{"compound": "BaNiF6", "space_group": "R-3m", "method": "DFT (LDA)", "unit-cell volume (hexagonal axes, Z = 3) [Å³]": 300.6, "volume per atom [Å³]": 12.52}
{"compound": "tetragonal Ru2Cu", "space_group": "P4/mmm", "method": "DFT-PBE", "conventional cell volume [Å³]": 46.83, "number of atoms in the cell": 3}
{"compound": "monoclinic BiSbSe3", "space_group": "C2/m", "method": "DFT-PBEsol", "unit cell volume (Z = 4) [Å³]": 538.0}
{"compound": "tetragonal Co3ZnGa2", "space_group": "P4/mmm", "method": "DFT (LDA)", "volume of the unit cell (Z = 1) [Å³]": 66.73}
{"compound": "rhombohedral Cs2BaEuCl6", "space_group": "R3", "method": "DFT-PBE", "volume of the unit cell (hexagonal axes) [Å³]": 1170, "number of atoms in the cell": 30}
{"compound": "monoclinic SiC", "space_group": "Cm", "method": "DFT-PBEsol", "unit cell volume (Z = 6) [Å³]": 125.1, "volume per atom [Å³]": 10.42}
{"compound": "monoclinic BaPdGa", "space_group": "P21/c", "method": "HISS", "conventional cell volume [Å³]": 332.9, "number of formula units Z": 4}
{"compound": "monoclinic SrCa2YTe4", "space_group": "P2/m", "method": "r2SCAN+rVV10", "volume of the conventional unit cell [Å³]": 256.1, "number of atoms in the cell": 8, "volume per atom [Å³]": 32.01}
{"compound": "3R-MoS2", "space_group": "R3m", "method": "PET-OMat-S+D3(BJ) (machine-learned potential)", "unit cell volume (hexagonal axes, 9 atoms) [Å³]": 157.1}
{"compound": "cubic Hg2O", "space_group": "Pn-3m", "method": "PET-MAD-S 1.6 (machine-learned potential)", "volume of the conventional unit cell (Z = 2) [Å³]": 134.9, "volume per atom [Å³]": 22.49}
{"compound": "monoclinic Ag2HgSnS2Se2", "space_group": "C2", "method": "rev-vdW-DF2", "volume of the conventional unit cell (Z = 2) [Å³]": 422.1, "volume per atom [Å³]": 26.38}
{"compound": "orthorhombic Cu4In3Bi", "space_group": "Pmm2", "method": "PET-MAD-S 1.6 (machine-learned potential)", "cell volume V [Å³]": 153.2, "number of formula units Z": 1}